Calculated properties

triclinic Ba₇CaNb₄V₄O₂₄ (space group P1) / DFT-HSE06 / density: 6.26 g/cm³ / energy above competing phases: 13 meV/atom
tetragonal TiCo₂Cu (space group P4/mmm) / DFT-r2SCAN / magnetisation: 0.22 T / spin polarisation at Fermi level: -81 %
tetragonal LaRu₂GeP (space group I4mm), under biaxial strain of +1% in the (001) plane / DFT-r2SCAN / lowest optical phonon at the zone centre (negative if imaginary): 108.1 cm⁻¹
monoclinic PtO(PO₄) (space group C2/c) / DFT-r2SCAN / interband ε2 (3 eV): 5.9 / interband ε2 (5 eV): 3.5
cubic BaInO₃ (space group Pm-3m) / DFT-r2SCAN / volume: 15 Å³ per atom
cubic Co₆PdPt (space group Fm-3m) / DFT-r2SCAN / energy of formation: 0.0 eV per atom
CeNi4Si (space group Cmmm) / DFT-r2SCAN / interband ε2 (3 eV): 13 / interband ε2 (5 eV): 6.2
tetragonal YOs₂Si₂ (space group I4/mmm) / DFT-r2SCAN / field gradient Vzz (Y): -9.34 ×10²¹ V/m² / field gradient's asymmetry (Y): 0.00 / field gradient Vzz (Si): 1.74 ×10²¹ V/m² / field gradient's asymmetry (Si): 0.00
BAsO3 (space group P-1) / r2SCAN+rVV10 / shear modulus: 17.8 GPa / Young's modulus: 43.7 GPa / Poisson ratio: 0.23 / density: 3.60 g/cm³ / hydrostatic bulk modulus: 23.0 GPa / universal anisotropy index: 4.2
triclinic RbH₃P₂O₆ (space group P-1) / DFT-HSE06 / theoretical band gap: 7.3 eV
VRuIr2 (space group P4/mmm) / DFT-r2SCAN / field gradient Vzz (V): 0.20 ×10²¹ V/m² / field gradient's asymmetry (V): 0.00 / quadrupole coupling size (V): 0.255 MHz / highest NQR line (V): 0.055 MHz / field gradient's asymmetry (Ru): 0.00
orthorhombic RbBiF₄ (space group Pmmn) / r2SCAN shifted to the HSE06 gap + SOC / refractive index at 589 nm (along a): 1.67 / refractive index at 589 nm (along b): 1.67 / refractive index at 589 nm (along c): 1.65